Simulation summary

## Lu5Y3O12 [I212121]
r²SCAN results
remark: signs depend on the cell's orientation
piezo constant e14: 0.01 C m⁻²
piezo constant e25: 0.01 C m⁻²
piezo constant e36: 0.02 C m⁻²

## SrCoRuO₆ [P312]
r2SCAN+U and HSE06 results
remark: signs depend on the cell's orientation
piezo constant e14: -0.13 C m⁻²
piezo constant e22: -0.32 C m⁻²

## PtAlTaO₆ [P4₂nm]
r²SCAN results
remark: signs depend on the cell's orientation
piezo constant e15: 0.25 C m⁻²
piezo constant e31: 0.15 C m⁻²
piezo constant e33: -0.72 C m⁻²

## Ba₂Ag₂TeSeF₂ [P4mm]
r²SCAN results
remark: signs depend on the cell's orientation
piezo constant e15: 0.02 C m⁻²
piezo constant e31: -0.06 C m⁻²
piezo constant e33: 0.00 C m⁻²

## SrCaLaSbO₆ [Pc]
r²SCAN results
remark: signs depend on the cell's orientation
piezo constant e31: 0.14 C m⁻²
piezo constant e32: -0.30 C m⁻²
piezo constant e33: -0.16 C m⁻²
piezo constant e35: 0.13 C m⁻²

## ordered InAs₀.₂₅P₀.₇₅ [Amm2]
r2SCAN+rVV10 and r2SCAN results
remark: signs depend on the cell's orientation
piezo constant e15: -0.01 C m⁻²
piezo constant e24: 0.01 C m⁻²
piezo constant e31: -0.01 C m⁻²
piezo constant e32: 0.01 C m⁻²
piezo constant e33: 0.00 C m⁻²

## Sr₃Co₂NbO₉ [C2]
r2SCAN+U and HSE06 results
remark: signs depend on the cell's orientation
piezo constant e14: -1.59 C m⁻²
piezo constant e16: -3.28 C m⁻²
piezo constant e21: -0.13 C m⁻²
piezo constant e22: -0.53 C m⁻²
piezo constant e23: -0.09 C m⁻²
piezo constant e25: 0.23 C m⁻²

## SiBPN₄ [R3]
r²SCAN results
remark: signs depend on the cell's orientation
piezo constant e11: -0.11 C m⁻²
piezo constant e14: -0.09 C m⁻²
piezo constant e15: 0.08 C m⁻²
piezo constant e22: 0.05 C m⁻²
piezo constant e31: 0.15 C m⁻²
piezo constant e33: -0.05 C m⁻²

## MgBe2Se3 [Cc]
r²SCAN results
remark: signs depend on the cell's orientation
piezo constant e11: -0.02 C m⁻²
piezo constant e12: -0.05 C m⁻²
piezo constant e13: 0.03 C m⁻²
piezo constant e15: -0.03 C m⁻²
piezo constant e24: -0.05 C m⁻²
piezo constant e26: -0.01 C m⁻²

## Ba₂TiSi₂O₈ [P4bm]
r²SCAN results
remark: signs depend on the cell's orientation
piezo constant e15: 1.12 C m⁻²
piezo constant e31: 0.09 C m⁻²
piezo constant e33: 0.65 C m⁻²